Calculated properties

| formula | space group | theory | calculated self-trapped electron level above the VBM (any SOC correction included in the gap) [eV] |
|---|---|---|---|
| Bi2TeO6 | Cmce | derived from HSE06, and from the study of self-trapping (r2SCAN, with the carrier's self-interaction removed), with any spin-orbit correction | 1.98 |
| HfTiO4 | P21212 | derived from HSE06, and from the study of self-trapping (r2SCAN, with the carrier's self-interaction removed), with any spin-orbit correction | 3.11 |